DFT results

r2SCAN gives FeCuSi4 in R-3m a unit cell volume (hexagonal axes, 18 atoms) of 238.9 Å³ and a volume per atom of 13.27 Å³.
PBE predicts that CoGa2 in Cmmm has a cell volume of 177.0 Å³ and a number of atoms in the cell of 12.
PBEsol gives NiAs-type VP a volume of the unit cell (4 atoms) of 51.98 Å³.
r2SCAN predicts that Na2Ag2O3 in Pmma has a conventional cell volume (Z = 2) of 210.7 Å³.